Computed values

YSeH [P-6m2, hexagonal] | DFT-PBEsol | unit cell volume (3 atoms): 47.81 Å³
Ag4Ba2SrCaBi4 [C2/m] | DFT-PBEsol | unit cell volume (24 atoms): 706.6 Å³
TaNb<sub>4</sub>VC<sub>3</sub> [P3m1, trigonal] | DFT-PBEsol | unit cell volume: 119.6 Å³ | number of formula units Z: 1
C<sub>12</sub>H<sub>17</sub>BrO<sub>2</sub> [P-1, triclinic] | r2SCAN+rVV10 | unit cell volume (Z = 2): 554.2 Å³
Ti<sub>2</sub>Se [P6<sub>3</sub>/mmc, hexagonal] | HSEsol | unit cell volume (Z = 2): 100.3 Å³ | volume per atom: 16.71 Å³
CoPtSe<sub>4</sub> [P2/m, monoclinic] | rVV10 | unit cell volume (Z = 1): 121.0 Å³
geversite (platinum diantimonide) | PET-MAD-S 1.6 (machine-learned potential) | unit cell volume (12 atoms): 276.7 Å³ | volume per atom: 23.06 Å³
Ta<sub>2</sub>W<sub>2</sub>Mo [I4mm, tetragonal] | optB86b-vdW | unit cell volume: 165.3 Å³ | number of formula units Z: 2
IrAg5 [Cmmm] | DFT-PBEsol | unit cell volume: 193.3 Å³ | number of atoms in the cell: 12
Cu4Cd2HfSnS8 [Amm2] | DFT-r2SCAN | unit cell volume: 676.3 Å³ | number of atoms in the cell: 32
ZnHg<sub>4</sub>S<sub>2</sub>Se<sub>3</sub> [Imm2, orthorhombic] | PET-MAD-S 1.6 (machine-learned potential) | unit cell volume: 535.9 Å³ | number of atoms in the cell: 20
Y<sub>2</sub>Mg<sub>4</sub>C<sub>3</sub>Se [P-3m1, trigonal] | r2SCAN+rVV10 | unit cell volume (10 atoms): 159.3 Å³
Re4S5Se3 [Pm] | PBE+D3(BJ) | unit cell volume: 219.7 Å³ | number of formula units Z: 1
perovskite potassium cobalt fluoride | r2SCAN+D3 | unit cell volume: 65.85 Å³ | number of formula units Z: 1
Ca<sub>2</sub>MnI<sub>6</sub> [P-31m, trigonal] | rVV10 | unit cell volume (Z = 1): 342.0 Å³
elpasolite cesium silver antimony chloride | r2SCAN+rVV10 | unit cell volume (40 atoms): 1196 Å³